Computed values

Rh2AgIn3 (P4/mmm) | HSE06 hybrid DFT | unit cell volume (6 atoms) 105.6 Å³
AgI6LaLi2 (P-3m1, no. 164) | DFT (PBEsol) | unit cell volume (10 atoms) 505.8 Å³ | volume per atom 50.58 Å³
IrGeTe4 (P-1) | DFT-LDA | unit cell volume 150.2 Å³ | number of formula units Z 1
antifluorite Li2O | r2SCAN meta-GGA | unit cell volume 96.37 Å³ | number of formula units Z 4
CaHfKNbO6 (F-43m, no. 216) | DFT (PBEsol) | unit cell volume (40 atoms) 523.8 Å³
B11 AuTi (P4/nmm, no. 129) | DFT (PBEsol) | unit cell volume (4 atoms) 65.59 Å³
Sc2ZrNbAg4 (Pmm2) | PET-OMat-S (machine-learned potential) | unit cell volume (Z = 1) 155.6 Å³
Ag2AlBSe4 (I-4, no. 82) | PET-OMAD-S (machine-learned potential) | unit cell volume (16 atoms) 340.9 Å³